First-principles data

Calculations on the GeSi7 (110) surface in P-43m, #215 (4 Si termination above GeSi3, from the bulk band edges) with HSE yield a surface ionization energy of 5.4 eV.